First-principles data

Calculations on negative charge carriers (e⁻) in BeZn3S4 (I-42m, no. 121) with HSE06 + SOC yield a Seebeck coefficient at 600 K (doping 1e+18 per cm³) of -408 μV/K, a Seebeck coefficient at 600 K (doping 1e+19 per cm³) of -220 μV/K and a Seebeck coefficient at 600 K (doping 1e+20 per cm³) of -107 μV/K.
Calculations on NbScSr2O6 (P21/c, no. 14) with r2SCAN yield an electron mass (normal to the ab plane) of 0.88 m_e, an electron mass (along b) of 0.95 m_e and an electron mass (along a) of 1.0 m_e.
Calculations on NiSc5 (C2/m, no. 12) (under 4 GPa) with LDA yield a calculated band gap of 0.00 eV.
With r²SCAN+rVV10, we obtain for a-S-As-Ga (37 at.% As and 23 at.% Ga, balance S) (remark: a learned potential made the glass; its conductivities tend to be high) a Cahill-Pohl minimum thermal conductivity at 300 K of 0.45 W/(m K), a Cahill-Pohl minimum thermal conductivity at high temperature of 0.47 W/(m K), a longitudinal speed of sound of 3.35 km/s and a transverse speed of sound of 1.86 km/s.
Calculations on Sr2TeSe (R-3m) with HSE06 yield a calculated band gap of 2.51 eV.
With r²SCAN+rVV10, we obtain for Sr2BaSbN (P4/mmm, no. 123) a states at the Fermi level per eV per atom of its element (Ba 5d) of 0.015, a states at the Fermi level per eV per atom of its element (Sr 4d) of 0.007, a states at the Fermi level per eV per atom of its element (Sb 5s) of 0.00, a states at the Fermi level per eV per atom of its element (Sb 5p) of 0.001 and a states at the Fermi level per eV per atom of its element (N 2p) of 0.074.
With r2SCAN, we obtain for GaIr5 (Cmmm, no. 65) a unscreened plasma energy of free electrons of 4.36 eV, a least unscreened plasma energy over polarisations of 3.45 eV, a plasmonic quality −ε1/ε2 at 633 nm of 0.22, a sunlight absorbed by an opaque piece of 31 %, a daylight through a 10 nm film of 10 % and a width of hyperbolic range of 0.00 eV.
With r2SCAN, we obtain for InMnAgTe3 (Cm, no. 8) a volume of 33.2 Å³/atom.
With r2SCAN, we obtain for PdRh4Sr2Sb3 (P-4m2, no. 115) a states at the Fermi level of 0.79 per eV per atom.
With r²SCAN+U, we obtain for SrV2O9P2 (Pnma, no. 62) an electron density of states mass of 18 m_e, an effective density of conduction states at 300 K of 1.9e+21 per cm³, a distance to the next conduction band of its spin of 0.00 eV, a distance to the conduction bottom of the other spin of 1.24 eV, a hole mass of 4.3 m_e and a hole density of states mass of 3.7 m_e.
Calculations on WAgCa2O6 (P21/c, no. 14) with HSE06 yield a calculated least direct gap of 1.60 eV and a calculated band gap with spin-orbit coupling of 1.51 eV.
With r²SCAN+rVV10, we obtain for Sn5CsCl11 (C2/m, no. 12) a band centre from the valence band top (filled shells, Cl 3p) of -2.66 eV.
With r2SCAN, we obtain for a neutral Pd vacancy (site 3 of 4) in Sr3YPd8 (Cm) (36-atom cell) a density of states within about 0.4 eV of the Fermi level of 0.451 states/eV per atom.
Calculations on Pm-3m SrMg(100) on Fm-3m SrS(100) with r²SCAN+rVV10 yield a shortest distance across of 2.56 Å and an interface dipole of 1.21 eV.
With r²SCAN+U, we obtain for CoBa2O4 (Cmcm, no. 63) a mean Bader basin volume (Ba) of 25.8 Å³, a mean Bader basin volume (Co) of 9.2 Å³ and a mean Bader basin volume (O) of 17.3 Å³.
Calculations on MgSnSe2 (P63mc, no. 186) with r²SCAN+rVV10 yield a lowest optical phonon at the zone centre (negative if imaginary) of 22.37 cm⁻¹.